Computed values

AuCu₃Zn₄ (P4/mmm, No. 123), +1.5% [100]/[001] shear strain
functional: PBEsol
lowest Γ-point phonon frequency excluding acoustic modes (imaginary reported as negative): 81.86 cm⁻¹

Pa2O2Cl5 (Cmmm)
functional: r2SCAN+rVV10
energy offset ΔE to the next same-spin valence band: 2.79 eV